- Co2Ni6Rh [C2/m, #12]: r²SCAN energy above the convex hull 18 meV/atom, cohesive energy (E_coh) 4.75 eV/atom, density of states at the Fermi level 0.93 per eV per atom, γ_bare 19.80 mJ/(mol K²), density 9.58 g/cm3
- C2Hf3Sn2Zr [P3m1, #156]: r²SCAN energy above the convex hull 14 meV/atom, cohesive energy (E_coh) 6.66 eV/atom, density of states at the Fermi level 0.37 per eV per atom, γ_bare 7.04 mJ/(mol K²), density 10.53 g/cm3, DFT+SOC formation energy -0.846 eV/atom
- Ca6PtSr2 [Fm-3m, #225]: r²SCAN energy above the convex hull 11 meV/atom, cohesive energy (E_coh) 2.70 eV/atom, density of states at the Fermi level 0.57 per eV per atom, γ_bare 12.15 mJ/(mol K²), density 2.70 g/cm3, DFT+SOC formation energy -0.269 eV/atom
- Rh5V2W [Pbam, #55]: r²SCAN energy above the convex hull 52 meV/atom, cohesive energy (E_coh) 5.89 eV/atom, density of states at the Fermi level 0.66 per eV per atom, γ_bare 12.32 mJ/(mol K²), density 12.06 g/cm3, DFT+SOC formation energy -0.317 eV/atom
- CoIr2 [P-62m]: r²SCAN energy above the convex hull 86 meV/atom, cohesive energy (E_coh) 6.24 eV/atom, density of states at the Fermi level 0.98 per eV per atom, γ_bare 6.96 mJ/(mol K²), density 18.64 g/cm3, DFT+SOC formation energy 0.076 eV/atom
- AgSc2Zn2 [P4/mbm, #127]: r²SCAN energy above the convex hull 68 meV/atom, cohesive energy (E_coh) 3.08 eV/atom, density of states at the Fermi level 0.78 per eV per atom, γ_bare 9.15 mJ/(mol K²), density 5.90 g/cm3
- Cr2Ni6Ir [Fmmm]: r²SCAN energy above the convex hull 71 meV/atom, cohesive energy (E_coh) 4.65 eV/atom, density of states at the Fermi level 1.26 per eV per atom, γ_bare 26.73 mJ/(mol K²), density 10.47 g/cm3, DFT+SOC formation energy 0.012 eV/atom
- Hf4NO [I41md, #109]: r²SCAN energy above the convex hull 80 meV/atom, cohesive energy (E_coh) 7.09 eV/atom, density of states at the Fermi level 0.38 per eV per atom, γ_bare 5.46 mJ/(mol K²), density 13.4 g/cm3, DFT+SOC formation energy -1.576 eV/atom
- Ti2MoPd [Fm-3m]: r²SCAN energy above the convex hull 33 meV/atom, cohesive energy (E_coh) 5.17 eV/atom, density of states at the Fermi level 0.43 per eV per atom, γ_bare 4.04 mJ/(mol K²), density 8.05 g/cm3
- FeVTe4 [C2/m]: r²SCAN+rVV10 energy above the convex hull 89 meV/atom, cohesive energy (E_coh) 3.55 eV/atom, density of states at the Fermi level 0.50 per eV per atom, γ_bare 7.02 mJ/(mol K²), density 6.59 g/cm3, DFT+SOC formation energy -0.236 eV/atom
- Ba3Lu2O9Os [P-3m1, #164]: r²SCAN energy above the convex hull 0.0 meV/atom, cohesive energy (E_coh) 6.16 eV/atom, density of states at the Fermi level 0.40 per eV per atom, γ_bare 14.2 mJ/(mol K²), density 8.17 g/cm3, DFT+SOC formation energy -2.929 eV/atom
- CaGa4Mg [P-6m2, #187]: r²SCAN energy above the convex hull 0.0 meV/atom, cohesive energy (E_coh) 2.92 eV/atom, density of states at the Fermi level 0.20 per eV per atom, γ_bare 2.76 mJ/(mol K²), density 4.86 g/cm3
- Al2MgPt4Y [R-3m, #166]: r²SCAN energy above the convex hull 84 meV/atom, cohesive energy (E_coh) 5.55 eV/atom, density of states at the Fermi level 0.43 per eV per atom, γ_bare 8.08 mJ/(mol K²), density 11.6 g/cm3, DFT+SOC formation energy -1.052 eV/atom
- ZrZn [Pnma]: r²SCAN energy above the convex hull 48 meV/atom, cohesive energy (E_coh) 3.86 eV/atom, density of states at the Fermi level 0.55 per eV per atom, γ_bare 2.60 mJ/(mol K²), density 6.98 g/cm3
- Al2YZn [Cmcm, #63]: r²SCAN energy above the convex hull 43 meV/atom, cohesive energy (E_coh) 3.66 eV/atom, density of states at the Fermi level 0.33 per eV per atom, γ_bare 3.08 mJ/(mol K²), density 4.48 g/cm3
- C2KO6Sr [C2/c, #15]: r²SCAN energy above the convex hull 73 meV/atom, cohesive energy (E_coh) 5.45 eV/atom, density of states at the Fermi level 0.44 per eV per atom, γ_bare 10.5 mJ/(mol K²), density 2.74 g/cm3